Zr3TiN2 in Amm2, (010) surface, 7.7 Å film
functional: DFT (r2SCAN)
work function: 3.33 eV

Y2MgIr2 in Immm, (001) surface
functional: DFT (r2SCAN)
work function: 2.72 eV

Mo1 Ni1 Pt1(100) in #44, 4.0 Å film
functional: DFT (LDA)
work function: 4.90 eV

NbRh in P4/mmm, (110) surface
functional: DFT-PBE
work function: 4.34 eV